Computed values

crystal, space group, method, remark, lattice thermal conductivity along a at 300 K by the Boltzmann equation in r2SCAN [W/(m K)], lattice thermal conductivity along b at 300 K by the Boltzmann equation in r2SCAN [W/(m K)], lattice thermal conductivity along c at 300 K by the Boltzmann equation in r2SCAN [W/(m K)], mean lattice thermal conductivity with one isotope of each element at 300 K by the Boltzmann equation in r2SCAN [W/(m K)], lattice thermal conductivity in r2SCAN with dispersion forces at 300 K in the best direction [W/(m K)]
orthorhombic CrSeCl, "Pmmn, orthorhombic", r2SCAN+rVV10, without scattering by spins, 25.03, 12.97, 1.15, 13.88, 25.0